First-principles data

compound, space group, case, method, remark, vacancy-induced Δμ_tot [μ_B]
DyRh₃Si₂, P6/mmm, neutral missing Rh atom (VRh), r2SCAN, 4f moments left out, 0.00
Hf5Pt2Cu3In3Sn2, C2, neutral Cu vacancy, r2SCAN+rVV10, -, 0.00